Computed values

1. HfZr2N4 (Cmcm): HSE06 + SOC undoped conductivity over relaxation time (a, 600 K) 0.0063 ×10¹⁸ per Ω m s, undoped conductivity over relaxation time (a, 900 K) 0.12 ×10¹⁸ per Ω m s, undoped conductivity over relaxation time (b, 600 K) 0.0034 ×10¹⁸ per Ω m s, undoped conductivity over relaxation time (b, 900 K) 0.061 ×10¹⁸ per Ω m s, undoped conductivity over relaxation time (c, 600 K) 0.0077 ×10¹⁸ per Ω m s, undoped conductivity over relaxation time (c, 900 K) 0.14 ×10¹⁸ per Ω m s
2. CsLiAgF6 (P-31c): LDA (remark: doubtful: the average over energy may be far from the value at the Fermi level itself, and can even change the other way) density of states within about 0.4 eV of the Fermi level 0.602 states/eV per atom
3. Au2 In1 Y2 (P4/mbm, no. 127): r2SCAN permittivity at 633 nm (ε1) -7.3, permittivity at 633 nm (ε2) 11
4. B1 Ga1 Mo2 (P6₃/mmc, no. 194), spin-orbit: if heavy: r2SCAN with the coupling to phonons Sommerfeld coefficient γ in r2SCAN, with any correction for spin-orbit coupling 6.38 mJ/(mol K²)
5. Im-3m Li(110) on R-3m B6P(10-11): r2SCAN+rVV10 with HSE06 band edges (remark: this method failed a lab check: a barrier's change between two metals on one substrate) electron barrier 0.72 eV, hole barrier 2.48 eV
6. Bi2 Y6 Zn1 (P-62m, no. 189): r2SCAN+rVV10 energy of formation -0.6 eV/atom
7. Co5 Mo1 Zr6 (Cmmm, no. 65): r2SCAN + SOC spin magnetisation 0.22 T
8. Ba4 Bi3 Sb1 Zn2 (Cm, no. 8): HSE06 density 6.233 g/cm³, mean distance to the nearest neighbour 3.118 Å, lattice constant a 18.20 Å, lattice constant b 4.868 Å, lattice constant c 8.592 Å, β of the conventional cell 90.16 °